DFT results

| Crystal | Symmetry | Functional | Result |
|---|---|---|---|
| Ca2BiTaO6 | P4/mmm | PBE | unit cell volume 152.2 Å³; number of atoms in the cell 10 |
| Si3Sn | Fm-3m | WC | unit cell volume 287.8 Å³; number of atoms in the cell 16; volume per atom 17.99 Å³ |
| half-Heusler ScAuSn | F-43m | LDA | unit cell volume (12 atoms) 258.5 Å³ |
| Cs2ZnCl3F2 | Amm2 | r2SCAN+SOC | unit cell volume (Z = 2) 433.8 Å³; volume per atom 27.11 Å³ |